compound & space group & functional & result \\
\hline
Au3Ge2Sb2 & P-1, #2 & r2SCAN meta-GGA & interband ε2 (0.5 eV) 146; interband ε2 (0.75 eV) 113; interband ε2 (1 eV) 78; interband ε2 (1.25 eV) 57; interband ε2 (1.5 eV) 37; interband ε2 (2 eV) 20 \\
Y8SiTe4S3 & R-3m, #166 & r²SCAN+rVV10 & interband ε2 (0.5 eV) 39; interband ε2 (0.75 eV) 29; interband ε2 (1 eV) 9.1; interband ε2 (1.25 eV) 4.7; interband ε2 (1.5 eV) 5.5; interband ε2 (2 eV) 9.9 \\
YLa6Te8 & Fm-3m, #225 & r²SCAN+rVV10 & interband ε2 (3 eV) 4.6; interband ε2 (5 eV) 10 \\
SnTi3B & P6_3/mmc, #194 & r2SCAN meta-GGA & interband ε2 (3 eV) 15; interband ε2 (5 eV) 9.8 \\